{"formula": "ordered MgSe₀.₅Te₀.₅", "sg": "No. 156", "case": "at 1.5 GPa", "xc": "DFT-PBEsol", "volume per atom [Å³ per atom]": 28.6}
{"formula": "Ti5Rh6Ge", "sg": "P2/m", "xc": "DFT-r2SCAN", "C44 [GPa]": 73.3, "C55 [GPa]": 74.9, "C66 [GPa]": 74.9, "C15 [GPa]": 0.1, "C25 [GPa]": 8.9, "C35 [GPa]": -6.4}